DFT results

When Fe3Ir4Si (I4/mmm) is calculated with PBEsol (remark: not the ground state), the net moment per formula unit is 8.14 μB.
When ZnGeAs₂ (Pmc2₁) is calculated with r2SCAN, the net moment per formula unit is 0.00 μB.
We ran PBEsol on ScHf2TiN4 (Cmmm) and found that its net moment per formula unit is 0.00 μB.
We ran r2SCAN on CaCu5-type LaNi5 (P6/mmm) and found that its net moment per formula unit is 1.69 μB.
We ran r²SCAN+U on TiV2O4 (Fd-3m) and found that its net moment per formula unit is 0.00 μB.
We ran HSE06 on Tl₃BO₃ (P6₃/m) and found that its net moment per formula unit is 0.00 μB.
We ran PBEsol on Zr₄O (R3̄) and found that its net moment per formula unit is 0.00 μB.
When (NF₄)(BF₄) (Pbcm) is calculated with r²SCAN+rVV10, the net moment per formula unit is 0.00 μB.
We ran HSE06 on Ca2MgSiTe (P4/nmm) and found that its net moment per formula unit is 0.00 μB.
We ran r²SCANh on LiCaAlF₆ (P312) and found that its net moment per formula unit is 0.00 μB.
When SmInS₃ (Pnma) is calculated with r2SCAN (remark: 4f moments left out), the net moment per formula unit is 0.00 μB.
When PdRu₂O₄ (P1̄) is calculated with r²SCAN+U, the net moment per formula unit is 0.00 μB.